1. Sc4GeS3 (I4/mmm): r2SCAN meta-GGA formation energy -1.86 eV/atom
2. tetragonal LaPtAlN (P4/nmm): r2SCAN meta-GGA principal component of the electric field gradient at the lanthanum site -10.3 ×10²¹ V/m², η$_Q$(La) 0.00, modulus of the lanthanum nuclear quadrupole coupling e²Qq/h 51.1 MHz, max. NQR freq. (La) 10.9 MHz, principal component of the electric field gradient at the aluminum site -3.36 ×10²¹ V/m², η$_Q$(Al) 0.00
3. SrAg3Si (P4/nmm): DFT (PBEsol) formation energy -0.25 eV/atom
4. rhombohedral Ti$_2$BiS (R3m): r2SCAN meta-GGA CIELAB lightness L* 77, color coordinate a* 4, CIELAB yellow-blue coordinate b* 3, CIELAB chroma C* 5
5. hexagonal SrNiAs (P6$_3$/mmc): r2SCAN meta-GGA (remark: metallic, and in good metals electrons carry most of the heat) Pugh ratio (K/G) 1.89, longitudinal sound velocity v$_L$ 4.73 km s⁻¹, transverse elastic wave velocity v$_t$ 2.64 km s⁻¹, mean acoustic wave velocity 2.94 km s⁻¹, T$_{Debye}$ 314 K, amorphous limit of the lattice thermal conductivity 0.72 W/mK
6. monoclinic PbCrVO$_5$ (C2/c): r2SCAN+U energy above the convex hull 43 meV/atom, crystal density 6.11 g/cm^3, ΔE$_f$ with SOC -2.107 eV/atom
7. hexagonal LaPdIn (P$\bar{6}$2m): r2SCAN meta-GGA average linear thermal expansion coefficient at 1000 K 14.8 ppm/°C
8. hexagonal Zr$_6$RuSb$_2$ (P$\bar{6}$2m): r2SCAN meta-GGA small-sphere absorption in water over the 400–700 nm range 15 μm²/μm³, small-sphere absorption in water over the 700–1350 nm range 4.9 μm²/μm³
9. cubic Be$_4$S$_3$O (P$\bar{4}$3m): MACE-MPA-0 (machine-learned potential) formation energy -1.38 eV/atom
10. cubic Tl$_3$ScF$_6$ (Fm$\bar{3}$m): r2SCAN meta-GGA Bader volume averaged over Tl sites 30.3 Å³, Bader volume averaged over Sc sites 7.9 Å³, Bader volume averaged over F sites 16.1 Å³
11. Au3Zn2In2 (C2/m): r2SCAN meta-GGA λ$_{dip}$ (reflectance) 430 nm, reflectivity at the dip wavelength 67 %
12. alpha-magnesium pyrovanadate, Mg$_{\mathrm{V}}$ defect, site multiplicity 4, Wyckoff letter e, coordinates 0.36 0.74 0.03: r2SCAN with HSE06 band edges (remark: further charges may be stable) number of unpaired spins in charge state +2 1, number of unpaired spins in charge state +1 0.00, number of unpaired spins in charge state 0 1, number of unpaired spins in charge state -2 1, number of unpaired spins in charge state -3 0.00